Computed values

orthorhombic Cr2P (Imm2), spin polarization neglected; r²SCAN+rVV10; energy of formation -0.23 eV per atom
NbFeSb half-Heusler, neutral V_Sb, Sb-rich limit; r2SCAN; unrelaxed formation energy 6.37 eV
rhombohedral Bi (R-3m); rev-vdW-DF2; density 9.68 g/cm³; states at Fermi level 0.11 per eV per atom [expt.: density 9747 kg/m³]
o-HfO2 (Pca2_1), Sc_Hf-Al_Hf complex; HSE06 (remark: shallow levels aren't counted); lowest stable charge -2 e
tetragonal ThSiTe (I4/mmm); r2SCAN; volume 26.9 Å³ per atom
rhombohedral MgZr(BO3)2 (R-3); r2SCAN; density 3.93 g/cm³; energy above competing phases 14 meV/atom; cohesive energy 6.70 eV/atom
monoclinic CuPdZr2F11 (C2/m); r2SCAN; density 4.22 g/cm³
tetragonal RbNbO3 (P4mm), H_i, in the growth regime where the defect forms most readily; r²SCAN with HSE06 band edges; formation energy with Fermi level in mid gap 0.01 eV
trigonal YAg2ScO4 (P-3m1), at T = 600 K; r2SCAN; cubic forces at classical thermal displacements percent of harmonic 27; four phonon percent of heat carrying phonons scattering 25; tunnelling percent of conductivity 9
triclinic CuPbAsO4 (P-1); r2SCAN; lowest optical phonon at the zone centre (negative if imaginary) 50.31 cm⁻¹; mean electronic relative permittivity 4.289; long-wavelength refractive index (mean over directions) 2.071
orthorhombic LuNi (Cmcm); r²SCAN, from the Fermi surface; mean plasma frequency 4.69 eV
BaZrF6 (Cmme), +1.5% biaxial strain in the (001) plane; PBEsol (remark: without LO-TO splitting); top optical phonon 547 cm⁻¹
orthorhombic Fe2CoNi3(010) slab (Cmmm), 20.9 Å thick film; WC; density of states within about 0.2 eV of the Fermi level 0.793 states/eV per atom; spin polarisation near the Fermi level -60.83 %; largest spin moment on one atom 3.081 μB
pyrite-type PtP2(110) slab; r2SCAN; surface energy 1.98 J/m²
monoclinic Ag3Mg2(PO4)3 (C2/c); HSE06; calculated least direct gap 1.11 eV
MgAu5Al (P4/mmm); r2SCAN; permittivity at 633 nm (ε1) -20; permittivity at 633 nm (ε2) 10
tetragonal La2Pt5B (I4mm); r2SCAN; absorption of a small sphere in water (400 to 700 nm) 16 μm²/μm³; absorption of a small sphere in water (700 to 1350 nm) 5.3 μm²/μm³
orthorhombic Ti6Mn3TlIn2 (Cmmm); vdW-DF3-opt2; volume 15.9 Å³ per atom
Rh2O3(II)-type Fe2O3(100) slab, 13.8 Å thick film; PBEsol (remark: doubtful); work function 4.61 eV [expt.: Fe2O3 (R-3c): work function 3.82 eV (Richardson constant A = 1.16e-2 A/cm2/K2, thermionic emission)]
monoclinic LaSbO4 (C2/c); r2SCAN; distance to the next valence band 0.00 eV
cubic SrSiO3 (Pm-3m), at T = 300 K; r2SCAN; median free path (heat carriers) 32 nm; median speed (heat carriers) 4.8 km/s; median lifetime (heat carriers) 6.4 ps
orthorhombic La3Ir2Cu3 (Cmcm), iridium-193 Mössbauer spectra; r2SCAN; isomer shift against Ir metal (Ir) 2.03 mm/s
BaCoRhAsP (C222), 2 + 2 superlattice; PBEsol; energy of formation -0.81 eV per atom
CsCd2MnI8 (P-1); r²SCAN+U+rVV10; nearest neighbours (Mn–I) 2.73 Å; nearest neighbours (Cd–I) 2.75 Å; nearest neighbours (Cs–I) 3.75 Å